DFT results

1. RhFeKSe₃ in No. 2: r2SCAN hole effective mass at 13° from the normal to the ab plane 1.2 m₀, m*h (17° off [110]) 4.5 m₀, m*h (32° off [11̄0]) 7.0 m₀
2. CrPTeS₃ in No. 12: r²SCAN+rVV10 hole effective mass at 21° from the normal to the ab plane 0.58 m₀, m*h (7° off [101̄]) 0.99 m₀, hole mass along the b-axis 1.9 m₀